Simulation summary

Within r2SCAN+SOC, electrons in GaSi3C3N in Pm is found to have a maximum PF/τ at 300 K of 6.2 ×10¹⁰ W/(m K² s), a maximum PF/τ at 600 K of 24 ×10¹⁰ W/(m K² s) and a maximum PF/τ at 900 K of 51 ×10¹⁰ W/(m K² s).